[PBEsol] MgCd2Zn3O6 (Pmmm): unit cell volume = 131.3 Å³, number of atoms in the cell = 12, volume per atom = 10.94 Å³
[PBE] monoclinic Pb5S4Te (C2/m, No. 12): cell volume = 570.7 Å³, number of formula units Z = 2
[r2SCAN+rVV10] monoclinic RbNaIrO4 (C2/c, No. 15): conventional cell volume = 427.6 Å³, number of atoms in the cell = 28, volume per atom = 15.27 Å³
[PET-MAD-S 1.6 (machine-learned potential)] trigonal CsSnSb (P3m1, No. 156): volume of the unit cell = 125.2 Å³, number of formula units Z = 1